{"compound": "triclinic FeVO₄", "space_group": "P1̄, no. 2", "measured": "formation enthalpy = -277.72 kcal/mol, or -2.0072 eV/atom (298 K)", "method": "r²SCAN+U", "enthalpy of formation [eV per atom]": -2.07}